Simulation summary

Hf3O8Sr2 in C2/m / HSE06 / unit-cell volume 394.9 Å³ / number of atoms in the cell 26
AlFeLa2O6 in P4/mmm / CHGNet 0.3.0 (machine-learned potential) / unit-cell volume (Z = 1) 116.7 Å³